Computed values

1. cubic CuTlF3 [Pm-3m, no. 221]: r2SCAN meta-GGA single-crystal elastic constant C44 37.18 GPa, largest single-site spin moment (m_max) 0.775 Bohr magnetons, Poisson's ratio (Voigt–Reuss–Hill average) 0.362, longitudinal sound speed in the polycrystalline material 4.007 km/s, vt (polycrystal) 1.864 km/s, Debye temperature (elastic) 261.4 K
2. Na5CuO2Te [P4/mmm]: MACE-MPA-0 (machine-learned potential) single-crystal elastic constant C44 11.50 GPa, Poisson's ratio (Voigt–Reuss–Hill average) 0.289, longitudinal sound speed in the polycrystalline material 4.284 km/s, vt (polycrystal) 2.334 km/s, Debye temperature (elastic) 279.7 K
3. cubic Cr3V [Fm-3m, no. 225]: r2SCAN meta-GGA single-crystal elastic constant C44 75.75 GPa, Poisson's ratio (Voigt–Reuss–Hill average) 0.320, longitudinal sound speed in the polycrystalline material 7.433 km/s, vt (polycrystal) 3.822 km/s, Debye temperature (elastic) 562.2 K
4. CaZnGe2O6 [R-3]: rigid-ion Morse (force field) single-crystal elastic constant C44 31.41 GPa, Poisson's ratio (Voigt–Reuss–Hill average) 0.276, longitudinal sound speed in the polycrystalline material 6.504 km/s, vt (polycrystal) 3.617 km/s, Debye temperature (elastic) 519.0 K